1. Sc4B3C4 (Cmmm): r²SCAN shear modulus G 51.7 GPa, Young's modulus 139 GPa, Poisson's ratio 0.35, crystal density 3.48 g/cm3, modulus of hydrostatic compression 152 GPa, A^U 13
2. strontium magnesium gallium nitride (SrMg2Ga2N4) (Cm), electrons: r²SCAN + SOC thermoelectric power at 900 K and a carrier density of 1e+18 cm⁻³ -449 uV/K, thermoelectric power at 900 K and a carrier density of 1e+19 cm⁻³ -256 uV/K, thermoelectric power at 900 K and a carrier density of 1e+20 cm⁻³ -98 uV/K